Simulation summary

Compound; Space group; System; Method; Remark; Result
Ti3Pt3PbSi2; Imm2; -; PET-OMat-S (machine-learned potential); -; "shear modulus (VRH average) 63.11 GPa; E_Hill 165.7 GPa; Poisson's ratio ν_H in the Hill approximation 0.313; polycrystalline P-wave velocity 4.824 km s⁻¹; transverse acoustic velocity v_T in polycrystalline form 2.517 km s⁻¹; θ_D^el 317.7 K"
Y2Sc3Cu2; C2/m; -; DFT-r2SCAN; -; "Y 4d projected DOS at the Fermi level (states/eV per Y atom) 0.81; Sc 3d projected DOS at the Fermi level (states/eV per Sc atom) 0.66; Cu 3d projected DOS at the Fermi level (states/eV per Cu atom) 0.066"
ScMgCu4Al2; P4/mmm; -; DFT-r2SCAN; -; "imaginary dielectric function ε_2 (interband only) at 0.5 eV 66; imaginary dielectric function ε_2 (interband only) at 0.75 eV 52; imaginary dielectric function ε_2 (interband only) at 1 eV 29; imaginary dielectric function ε_2 (interband only) at 1.25 eV 29; imaginary dielectric function ε_2 (interband only) at 1.5 eV 31; imaginary dielectric function ε_2 (interband only) at 2 eV 22"
YNiCuSn2; I-4m2; -; DFT-r2SCAN; -; g(E_F) 0.39 per eV per atom
La3Mg7Rh4; C2/m; -; DFT-r2SCAN; -; "La 5d projected DOS at the Fermi level (states/eV per La atom) 0.75; La 4f projected DOS at the Fermi level (states/eV per La atom) 0.076; Rh 4d projected DOS at the Fermi level (states/eV per Rh atom) 0.31"
Ni3Cu; R-3m; -; DFT-r2SCAN; -; atomic volume 10.8 A^3/atom
alpha-quartz GeO2; -; Hf–Y defect pair (Hf_{Ge}–Y_{Ge}); PBE0; "the host may rearrange around Hf_Ge–Y_Ge(+2); Y_Ge can rearrange into a lower defect; the host may rearrange around Y_Ge(+2); a lower state of Y_Ge(+2) may be missing"; E_b for (Hf_{Ge}–Y_{Ge})²⁺ formed from Hf_{Ge}⁰ + Y_{Ge}²⁺ (energy cost of separating the pair) 0.45 eV
TiRuTe; F-43m; -; DFT-r2SCAN; -; calculated min. direct gap 1.66 eV